Calculated properties

Formula, Symmetry, Method, Result
MgLaLuSiO₆, "R3, No. 146", DFT-PBEsol, maximum zone-centre phonon frequency ω_max of the modelled cell 746.1 cm^-1; enthalpy of mixing ΔH_mix from the R3̄ end members MgLa₂SiO₆ and MgLu₂SiO₆ 20.06 meV atom⁻¹
Sn₂TeS₃, "C2/m, No. 12", r2SCAN+rVV10 and r2SCAN, wavenumber of the most intense infrared band 187 cm^-1; highest infrared intensity among the vibrational modes 734 km/mol; IR intensity summed over all modes 2423 km/mol; max. polar LO freq. 324 cm^-1